At the r²SCAN+U level, tetragonal rubidium lithium plutonium oxide (Rb₄LiPu₃O₁₂) [I4/m] shows a ΔE_hull of 7 meV/atom and a density ρ of 6.66 g/cm³. According to r²SCAN, orthorhombic Cu₂CdGeSe₄ [Pmn2₁] has a ΔE_hull of 6 meV/atom, a cohesion energy of 3.27 eV per atom and a density ρ of 5.64 g/cm³. As measured, it has a density of 5.638 g/cm³ (β, orthorhombic). At the r²SCAN level, Sr2ZnIrO6 [I4/m] shows a ΔE_hull of 0.0 meV/atom, a cohesion energy of 4.93 eV per atom, a density ρ of 7.11 g/cm³ and a ΔH_f (incl. SOC) of -2.017 eV per atom. According to r²SCAN+U, trigonal cesium potassium uranium chloride (CsKUCl₆) [P3̄1c] has a ΔE_hull of 29 meV/atom and a density ρ of 2.84 g/cm³. At the r²SCAN level, orthorhombic K₂GeO₃ [Cmc2₁] shows a ΔE_hull of 15 meV/atom, a cohesion energy of 4.27 eV per atom and a density ρ of 3.05 g/cm³. When K2GeO3 (phase not stated) is measured, the density is 3.4 g/cm³ (294.65 K). According to r²SCAN, Rb3Fe2H9 [P63/mmc] has a ΔE_hull of 0.0 meV/atom, a cohesion energy of 2.46 eV per atom and a density ρ of 2.93 g/cm³. At the r²SCAN+rVV10 level, tetragonal Cs₄IO₅ [I4] shows a ΔE_hull of 67 meV/atom, a cohesion energy of 3.18 eV per atom, a density ρ of 5.35 g/cm³ and a ΔH_f (incl. SOC) of -1.292 eV per atom. At the r²SCAN level, cubic zirconium tin oxide (Zr₃SnO₈) [P4̄3m] shows a ΔE_hull of 48 meV/atom, a cohesion energy of 6.81 eV per atom, a density ρ of 6.41 g/cm³ and a ΔH_f (incl. SOC) of -3.224 eV per atom.